Calculated properties

1. Rh2MnGa (#225): r²SCAN density 10.04 g/cc, density of states at the Fermi level 0.48 per eV per atom